{"formula": "Mg2PbSbBr3", "sg": "P4/mmm", "xc": "DFT-LDA", "unit cell volume (7 atoms) [Å³]": 198.1}
{"formula": "CdHe2SnF6", "sg": "Fm-3m", "xc": "HSE06 hybrid DFT", "unit cell volume (Z = 4) [Å³]": 593.2, "volume per atom [Å³]": 14.83}
{"formula": "Ag4Sn2S2Te3Se", "sg": "P1", "xc": "HSE06 hybrid DFT", "unit cell volume [Å³]": 354.4, "number of formula units Z": 1}
{"formula": "MnFeAl4O8", "sg": "I-4m2", "xc": "PBE+U", "unit cell volume (28 atoms) [Å³]": 283.1}
{"formula": "rhenium gold aluminum silicide ReAuAlSi", "sg": "P4/nmm", "xc": "r2SCAN meta-GGA", "unit cell volume (Z = 2) [Å³]": 115.3}
{"formula": "Gd2Pd2Pb intermetallic", "sg": "P4/mbm", "xc": "PBE+U", "unit cell volume [Å³]": 235.3, "number of atoms in the cell": 10, "volume per atom [Å³]": 23.53}
{"formula": "barium gold nickel fluoride BaAuNiF6", "sg": "C2", "xc": "r2SCAN meta-GGA", "unit cell volume (Z = 2) [Å³]": 304.7}
{"formula": "Ga2IrO6", "sg": "Pnnm", "xc": "r2SCAN meta-GGA", "unit cell volume (Z = 2) [Å³]": 193.0, "volume per atom [Å³]": 10.72}